Calculated properties

r2SCAN+rVV10 predicts that CuIn2AsTe2 (I-4m2, no. 119) (temp. 600 K) has a phonon frequency at 50% of cumulative κ_lat (grain size 100 nm) of 45 cm^-1 and a phonon frequency at 90% of cumulative κ_lat (grain size 100 nm) of 87 cm^-1.
HSE06 gives Rb3Re2NCl10 (I4/mmm) a computed bandgap energy of 2.10 eV.
r2SCAN gives Nb4Ni5Sn5 (I-4, no. 82) a compression modulus of 138 GPa.
r2SCAN+SOC predicts that ZnIn3AsTe4 (P1, no. 1) (remark: The undoped crystal's own electrons and holes change the coefficient by 10 μV/K or more up to 10¹⁸ per cm³ at 900 K, and the second set's often at heavier doping and lower temperature too. Those values hang on the gap, and on giving electrons and holes the same relaxation time. r2SCAN usually makes a gap too narrow. HSE06 gives these bands a gap of 1.20 eV) has an intrinsic Seebeck coefficient along the direction of highest electrical conductivity at 600 K of -489 uV/K, an intrinsic Seebeck coefficient along the direction of highest electrical conductivity at 900 K of -350 uV/K, a Seebeck coefficient α without doping (second most conductive axis, T = 600 K) of -516 uV/K, a Seebeck coefficient α without doping (second most conductive axis, T = 900 K) of -300 uV/K, a thermopower S at 600 K (undoped, direction of third-highest electrical conductivity) of -458 uV/K and a thermopower S at 900 K (undoped, direction of third-highest electrical conductivity) of -267 uV/K.
r2SCAN with HSE06 band edges gives Cl on O's site in AlSiO3 (P-31m) (in the growth that favours it most) a defect formation enthalpy with the Fermi energy at midgap of 2.48 eV.
r2SCAN+rVV10 predicts that 2H-SnS2 (P-3m1) (at 600 K) has a median mean free path of heat-carrying phonons of 29 nm, a median vg (heat carriers) of 3.1 km/s and a median τ of heat-carrying phonons of 7.9 ps.
r2SCAN gives ordered Na0.25Li0.75NH2 (I-4, no. 82) (remark: without LO-TO splitting) a maximum zone-center phonon frequency (no LO-TO splitting) of 3488 cm^-1.
r2SCAN+rVV10 gives Hg2OsCl8 (C2/m, no. 12) an n-type DOS effective mass of 18 m_e, a conduction band effective density of states Nc at room temperature of 2e+21 per cm³, an energy difference from the first conduction band to the next with the same spin of 0.02 eV, an effective hole mass of 4.2 m_e, a mh* (DOS) of 4.6 m_e and an effective density of states in the valence band at room temperature of 2.4e+20 per cm³.
r2SCAN gives RbBe2F5 (C2, no. 5) a wavenumber of the highest-lying longitudinal polar phonon of 1050 cm^-1.
r2SCAN predicts that Ca2Al3 (Fdd2, no. 43) has an ε″ (interband, 0.5 eV) of 77, an ε″ (interband, 0.75 eV) of 48, an ε″ (interband, 1 eV) of 46, an ε″ (interband, 1.25 eV) of 42, an ε″ (interband, 1.5 eV) of 31 and an ε″ (interband, 2 eV) of 19.
r2SCAN and r2SCAN+rVV10 predicts that NH4AgMoS4 (I-4, no. 82) has a max. electronic part of the linear EO coefficient r of 5.26 pm/V.
r2SCAN gives KNaV2O6 (C2/c) a first moment of the normalized potassium partial phonon density of states of 129 cm^-1, a first moment of the normalized sodium partial phonon density of states of 187 cm^-1, a first moment of the normalized vanadium partial phonon density of states of 405 cm^-1 and a first moment of the normalized oxygen partial phonon density of states of 426 cm^-1.
r2SCAN+U+rVV10 predicts that NaTl2MnCl5 (Cmc2_1, no. 36) has a mean energy of the filled chlorine 3p states measured from the valence band edge of -2.19 eV.
r2SCAN predicts that Y4CPSe2 (P2/m) has a compression modulus of 93 GPa.
r2SCAN predicts that Ba2Ag2In (P4/mbm, no. 127) has an average interband ε₂ between 800 and 2500 nm of 25.
MACE-MPA-0 (machine-learned potential) predicts that PtPdGe2Si2 (R-3m, no. 166) has a formation energy from the elements of -0.24 eV/atom.